DFT results

bcc wolfram | LAK | mean density of states in a window of roughly ±0.4 eV centred on EF: 0.371 states/eV per atom
NbVO5 in P-1 | r2SCAN | density ρ: 4.07 g/cm3 | E_compound − E_competing phases: 72 meV atom⁻¹ | cohesive energy (E_coh): 6.26 eV atom⁻¹
BiCa3BO3 in P63/mmc, no. 194 | PBE | net magnetic moment μ: 0.00 Bohr magnetons per atom
antiperovskite Mg3AsN in Pm-3m, no. 221 | r2SCAN+rVV10 | density ρ: 3.64 g/cm3 | E_compound − E_competing phases: -49 meV atom⁻¹ | cohesive energy (E_coh): 3.58 eV atom⁻¹
crystal of BP with beryllium doping of 10^19 per cm³, thermally annealed at 600 °C following 1100 °C growth at anion share 0.6 under hydrogen at 10^−1 bar | VASP (PBEsol) | log10 hole carrier concentration (cm-3): 18.87 | log10(compensating charge concentration [cm^-3]): 13.54 | base-10 logarithm of the equilibrium solubility in cm⁻³: 19.40 | supersaturation of the dopant: -0.168 eV
MoSi2O7 in C2, no. 5 | r2SCAN | density ρ: 2.81 g/cm3 | E_compound − E_competing phases: 61 meV atom⁻¹ | cohesive energy (E_coh): 6.06 eV atom⁻¹
AuPbGe in P63mc | r2SCAN+rVV10 | density ρ: 11.25 g/cm3 | cohesive energy (E_coh): 3.60 eV atom⁻¹ | total density of states (TDOS) at EF: 0.517 per eV per atom
ScYN2 in R3m | PBE | single-crystal elastic constant C33: 210.9 GPa | single-crystal elastic constant C44: 26.86 GPa | Poisson's ratio (Voigt–Reuss–Hill average): 0.371 | longitudinal acoustic velocity (polycrystalline average): 6.450 km/s | transverse elastic wave velocity in the polycrystal: 2.916 km/s | θD from elastic constants: 385.4 K
LaCuSn in P63/mmc | r2SCAN | density ρ: 7.06 g/cm3 | E_compound − E_competing phases: -50 meV atom⁻¹ | cohesive energy (E_coh): 4.36 eV atom⁻¹ | total density of states (TDOS) at EF: 0.17 per eV per atom
NbSiC2 in P3m1 | PET-MAD-S 1.6 (machine-learned potential) | single-crystal elastic constant C44: 73.43 GPa | Poisson's ratio (Voigt–Reuss–Hill average): 0.280 | longitudinal acoustic velocity (polycrystalline average): 8.256 km/s | transverse elastic wave velocity in the polycrystal: 4.565 km/s | θD from elastic constants: 656.5 K
CdPt in P4/mmm, no. 123 | r2SCAN (remark: doubtful) | unit-cell edge length c: 3.863 Å
SrSnTe2 in P4/mmm | PBEsol | mean atomic volume: 33.9 Å³/atom
manganomanganic oxide in Pbam, no. 55 | r2SCAN+U | density ρ: 5.29 g/cm3 | E_compound − E_competing phases: 78 meV atom⁻¹ [expt.: Mn3O4 (hausmannite, I41/amd): density 4.8 g/cm³ (artificial oxide, specific gravity)]
NiEr3Si3 in C2/m, no. 12 | r2SCAN, Reuss's bound at 300 K | r2SCAN-calculated K_Reuss at 300 K: 102.4 GPa
VMgSrN3 in P21/c, no. 14 | r2SCAN | formation energy per atom: -1.23 eV atom⁻¹
Mo2WS3Se3 in Cm, no. 8, atomically thin sheet, N = 2 layers | PBE+D3(BJ) | energy of cleavage: 0.56 J/m^2